At the r2SCAN level, ScPd5B (P4/mmm) shows a Drude plasma energy ħΩ_p of 3.97 eV, a vF,rms of 4.81 ×10⁵ m/s, a product of electrical resistivity ρ and carrier mean free path λ of 16.4 ×10⁻¹⁶ Ω m², a lowest plasma frequency ωp of 3.67 eV, an ωp,max of 4.12 eV and a resistivity–mean free path product along the best axis of 15.4 ×10⁻¹⁶ Ω m².